Calculated properties

Ca2Ir4CuGe3 in P-4m2 by r²SCAN -> Im ε_inter at ħω = 0.5 eV 51, Im ε_inter at ħω = 0.75 eV 52, Im ε_inter at ħω = 1 eV 29, Im ε_inter at ħω = 1.25 eV 28, Im ε_inter at ħω = 1.5 eV 28, Im ε_inter at ħω = 2 eV 22
Ba6Zn5In in Cmmm by r²SCAN -> Im ε_inter at ħω = 3 eV 3.5, Im ε_inter at ħω = 5 eV 2.8
Rh5PdGa6 in Immm by r²SCAN -> Im ε_inter at ħω = 3 eV 11, Im ε_inter at ħω = 5 eV 5.0
Ba2Pd5Sb in I4mm by r²SCAN -> Im ε_inter at ħω = 3 eV 9.5, Im ε_inter at ħω = 5 eV 5.2
nickelphosphide (Ni3P) by r²SCAN -> Im ε_inter at ħω = 0.5 eV 78, Im ε_inter at ħω = 0.75 eV 50, Im ε_inter at ħω = 1 eV 36, Im ε_inter at ħω = 1.25 eV 27, Im ε_inter at ħω = 1.5 eV 26, Im ε_inter at ħω = 2 eV 19
SrPdBi2 in P4/nmm by r2SCAN+rVV10 -> Im ε_inter at ħω = 0.5 eV 72, Im ε_inter at ħω = 0.75 eV 44, Im ε_inter at ħω = 1 eV 17, Im ε_inter at ħω = 1.25 eV 14, Im ε_inter at ħω = 1.5 eV 9.1, Im ε_inter at ħω = 2 eV 6.6
Sc2GaGe2 in P4/mbm by r²SCAN -> Im ε_inter at ħω = 3 eV 20, Im ε_inter at ħω = 5 eV 10
Ta2MoIr in Fm-3m by r²SCAN -> Im ε_inter at ħω = 0.5 eV 41, Im ε_inter at ħω = 0.75 eV 24, Im ε_inter at ħω = 1 eV 16, Im ε_inter at ħω = 1.25 eV 15, Im ε_inter at ħω = 1.5 eV 19, Im ε_inter at ħω = 2 eV 31
MgAg5In2 in I4/mmm by r²SCAN -> Im ε_inter at ħω = 3 eV 7.9, Im ε_inter at ħω = 5 eV 2.8
Sc3HfNi4 in I4/mmm by r²SCAN -> Im ε_inter at ħω = 3 eV 12, Im ε_inter at ħω = 5 eV 12
BaPdO2 in P4/mmm by r²SCAN -> Im ε_inter at ħω = 0.5 eV 0.41, Im ε_inter at ħω = 0.75 eV 0.10, Im ε_inter at ħω = 1 eV 0.27, Im ε_inter at ħω = 1.25 eV 2.7, Im ε_inter at ħω = 1.5 eV 3.5, Im ε_inter at ħω = 2 eV 1.2
YPd2Zn10 in Fmmm by r²SCAN -> Im ε_inter at ħω = 3 eV 12, Im ε_inter at ħω = 5 eV 5.9
YbCo2Ge2 in I4/mmm by r²SCAN -> Im ε_inter at ħω = 0.5 eV 57, Im ε_inter at ħω = 0.75 eV 45, Im ε_inter at ħω = 1 eV 30, Im ε_inter at ħω = 1.25 eV 25, Im ε_inter at ħω = 1.5 eV 19, Im ε_inter at ħω = 2 eV 12
BaSc2Pd9 in R-3m by r²SCAN -> Im ε_inter at ħω = 0.5 eV 51, Im ε_inter at ħω = 0.75 eV 40, Im ε_inter at ħω = 1 eV 38, Im ε_inter at ħω = 1.25 eV 36, Im ε_inter at ħω = 1.5 eV 34, Im ε_inter at ħω = 2 eV 21
Ca2Ir3Ga5 in Ibam by r²SCAN -> Im ε_inter at ħω = 3 eV 9.8, Im ε_inter at ħω = 5 eV 9.4
Ir2ZnIn in P4/mmm by r²SCAN -> Im ε_inter at ħω = 3 eV 12, Im ε_inter at ħω = 5 eV 5.2
BaPtGe in P2_13 by r²SCAN -> Im ε_inter at ħω = 0.5 eV 19, Im ε_inter at ħω = 0.75 eV 20, Im ε_inter at ħω = 1 eV 21, Im ε_inter at ħω = 1.25 eV 22, Im ε_inter at ħω = 1.5 eV 20, Im ε_inter at ħω = 2 eV 13
Y3Cu4Si2 in C2/m by r²SCAN -> Im ε_inter at ħω = 0.5 eV 34, Im ε_inter at ħω = 0.75 eV 36, Im ε_inter at ħω = 1 eV 47, Im ε_inter at ħω = 1.25 eV 42, Im ε_inter at ħω = 1.5 eV 27, Im ε_inter at ħω = 2 eV 11
Cu4AuZn in P6/mmm by r²SCAN -> Im ε_inter at ħω = 0.5 eV 46, Im ε_inter at ħω = 0.75 eV 27, Im ε_inter at ħω = 1 eV 14, Im ε_inter at ħω = 1.25 eV 10, Im ε_inter at ħω = 1.5 eV 9.5, Im ε_inter at ħω = 2 eV 6.4
Sr2AgAu6Si in C2/m by r²SCAN -> Im ε_inter at ħω = 3 eV 6.2, Im ε_inter at ħω = 5 eV 4.5
Y2Ni4SnGe3 in P-4m2 by r²SCAN -> Im ε_inter at ħω = 0.5 eV 45, Im ε_inter at ħω = 0.75 eV 33, Im ε_inter at ħω = 1 eV 23, Im ε_inter at ħω = 1.25 eV 18, Im ε_inter at ħω = 1.5 eV 16, Im ε_inter at ħω = 2 eV 13
Y3CuS2 in Immm by r²SCAN -> Im ε_inter at ħω = 3 eV 6.4, Im ε_inter at ħω = 5 eV 4.9
Ba2ScPt4Ga3 in P-4m2 by r²SCAN -> Im ε_inter at ħω = 0.5 eV 82, Im ε_inter at ħω = 0.75 eV 43, Im ε_inter at ħω = 1 eV 26, Im ε_inter at ħω = 1.25 eV 29, Im ε_inter at ħω = 1.5 eV 23, Im ε_inter at ħω = 2 eV 10
Mg2NiRh in P4/mmm by r²SCAN -> Im ε_inter at ħω = 3 eV 6.7, Im ε_inter at ħω = 5 eV 4.6